{"compound": "A15 GaMo3", "method": "PBEsol", "D(E) averaged from about 0.2 eV below to about 0.2 eV above EF [states/eV per atom]": 0.438, "G_Hill [GPa]": 127.5, "VRH Young's modulus [GPa]": 326.8, "c11 [GPa]": 462.5, "c12 [GPa]": 142.9, "c44 [GPa]": 109.6}